Calculated properties

According to HSE06, LaSn3Se6 (P21/m) has a computed band gap with SOC of 0.00 eV.
According to HSE06, a random solid solution of Al$_{3.733}$Sb$_{0.267}$C$_3$ (R$\bar{3}$m, #166) has a computed band gap with SOC of 1.34 eV.
At the r2SCAN level, InIrFeHf (F$\bar{4}$3m, #216) shows a computed band gap with SOC of 0.00 eV.
At the HSE06 level, a random solid solution of Ge$_{0.973}$C$_{0.027}$ (Fd$\bar{3}$m, #227) shows a computed band gap with SOC of 0.50 eV.